DFT results

Ta3AlC2 (space group P63/mmc), Si substituting for C, 1 in 16
functional: PET-OMat-S (machine-learned potential)
energy of substitution: 3.86 eV